Compound, Space group, System, Method, Result
Al4ZrNbO10, Amm2, -, r2SCAN, density of states within about 0.4 eV of the Fermi level 0.255 states/eV per atom
Cs2Ti(IO3)6, R-3, -, r2SCAN, bulk over shear modulus 1.27; longitudinal sound speed 3.31 km/s; transverse sound speed 2.05 km/s; mean sound speed 2.26 km/s; Debye temperature 261 K; minimum lattice thermal conductivity 0.62 W/(m K)
Pb5SnS3Te3, P3m1, -2.4% uniaxial strain parallel to [0001], PBEsol, "energy relative to the unstrained cell 2.405 meV/atom; uniaxial stress, positive in tension -1.046 GPa"
InVF3, C2/m, -, r²SCAN+U+rVV10 shifted to the HSE06 gap, refractive index at long wavelengths 1.97; electronic permittivity 3.87; refractive index at 589 nm 2.24; birefringence at long wavelengths 0.242; birefringence at 589 nm 0.447; onset of direct absorption at 1 per μm 2.06 eV